r2SCAN+rVV10 predicts that glassy germanium-arsenic-tellurium-sulfur (7 at.% Ge, 7 at.% As, 63 at.% Te and 23 at.% S) (remark: a learned potential made the glass; the alloy has partly unmixed; this method failed its lab check; its conductivities tend to be low) has a vibrational thermal conductivity at 600 K in the Allen–Feldman model of 0.141 W/mK.
r2SCAN+rVV10 gives trigonal BaCd₂SbAs [P3m1] a ΔHf of -0.7 eV/atom.
r²SCAN predicts that orthorhombic TiCrSi [Pnma] has a V/N of 14 A^3/atom.
r²SCAN gives tetragonal LiTaWO₆ [P-42₁m] a modulus of rigidity of 71 GPa and a tensile modulus of 179 GPa.
r2SCAN+U gives trigonal K₃Ag₂CrF₉ [P-3m1] an Ag 4d partial density of states at the Fermi level per eV per Ag atom of 0.87, a Cr 3d partial density of states at the Fermi level per eV per Cr atom of 0.041 and a F 2p partial density of states at the Fermi level per eV per F atom of 0.11.
r²SCAN gives a neutral iron monovacancy in rhombohedral Ti₂FeCo₃GaGe [R3m] (under iron-rich conditions) an energy of formation of 0.2 eV.
r2SCAN+rVV10 predicts that I-42d SiO2(100) on Pca21 ZrO2(110), fit 2 has a minimum distance across the interface d_min of 1.62 Å.
r2SCAN+rVV10 with HSE06 band edges predicts that I-42m Cu2ZnGeSe4(101) on R-3c Al2O3(01-12) has a ΔEv (film relative to the substrate) of 3.45 eV and a ΔEc (film relative to the substrate) of -3.95 eV.
r²SCAN predicts that BaZn2GeSi [I4mm] has a 450 nm reflectance of 54 %, a 550 nm reflectance of 50 %, a 633 nm reflectance of 51 % and a 650 nm reflectance of 52 %.
r²SCAN predicts that tetragonal CeBiOSe₂ [P4/nmm] has a Bi 6p electron count per atom (filled states) of 2.1, an occupied Bi 6p band centre relative to EF of -4.26 eV, an O 2p electron count per atom (filled states) of 4.7, an occupied O 2p band centre relative to EF of -4.31 eV, a Se 4p electron count per atom (filled states) of 4.6 and an occupied Se 4p band centre relative to EF of -3.08 eV.
r²SCAN gives tetragonal CuAu₆Zn [P4/mmm] a Cu 3d partial density of states at the Fermi level per eV per Cu atom of 0.071, an Au 5d partial density of states at the Fermi level per eV per Au atom of 0.098 and a Zn 3d partial density of states at the Fermi level per eV per Zn atom of 0.003.
r²SCAN gives marcasite FeTe₂ [Pnnm] a low-frequency dielectric constant of 27.
r²SCAN predicts that monoclinic Y₄Pt₃Cu [Pm] has a second-order elastic constant C46 of -1.2 GPa.
r²SCAN predicts that tetragonal Hf₂In [I4/mmm] has a density of states at the Fermi energy including spin-orbit interaction of 0.91 per eV per atom.
r2SCAN with HSE06's shift predicts that glassy Nb-Ti-Zr-O (cation ratio Nb:Ti:Zr = 58:32:10) (remark: a learned potential made the glass) has a theoretical Tauc bandgap Eg of 4.117 eV and a refractive index (633 nm) of 2.281.
r²SCAN predicts that orthorhombic La₃AlGe [Fmmm] has a Ge 4s electron count per atom (filled states) of 1.3, an occupied Ge 4s band centre relative to EF of -8.10 eV, a Ge 4p electron count per atom (filled states) of 2.8 and an occupied Ge 4p band centre relative to EF of -1.95 eV.